Calculated properties

With SevenNet-0 (machine-learned potential), we obtain for ordered Mg0.25Hg0.5Zn0.25Te in Pmm2 a volume of the unit cell (8 atoms) of 274.8 Å³. With r2SCAN, we obtain for Al6TiSc5 in Immm a volume of the unit cell (24 atoms) of 446.6 Å³. With r2SCAN, we obtain for CoHf2 in I4/mcm a volume of the unit cell (12 atoms) of 215.0 Å³. With r2SCAN, we obtain for CuNi4Co3 in R-3m a volume of the unit cell (hexagonal axes) of 256.8 Å³ and a number of formula units Z of 3. With PBE, we obtain for CuMgO2 in Cm a volume of the unit cell (Z = 6) of 288.1 Å³. Calculations on LiAuTe4 in P2/c with PBEsol yield a volume of the unit cell of 328.9 Å³, a number of atoms in the cell of 12 and a volume per atom of 27.41 Å³. With PBE, we obtain for GeWO5 in Pmc21 a volume of the unit cell of 208.1 Å³ and a number of atoms in the cell of 14. Calculations on Li4NaAg3S4 in P-43m with SevenNet-0 (machine-learned potential) yield a volume of the unit cell of 225.5 Å³ and a number of formula units Z of 1. With r2SCAN+rVV10, we obtain for SnPt2Hf2Ge in I-42d a volume of the unit cell of 482.4 Å³ and a number of formula units Z of 4. With PBEsol, we obtain for YNiIn5 in P4/mmm a volume of the unit cell (Z = 1) of 152.2 Å³. Calculations on CuLiPd6Pt4 in I4/mmm with SevenNet-0 (machine-learned potential) yield a volume of the unit cell of 354.2 Å³ and a number of atoms in the cell of 24. With PBEsol, we obtain for TiCu3LiTe4 in P-43m a volume of the unit cell (Z = 1) of 217.6 Å³.